First-principles data

PET-OMAD-S (machine-learned potential) predicts that NiAl in Pmmn, no. 59 has a volume of the unit cell (Z = 2) of 48.85 Å³.

GGA-PBE gives Sn3SiGe4 in P-43m a unit cell volume of 223.3 Å³, a number of formula units Z of 1 and a volume per atom of 27.92 Å³.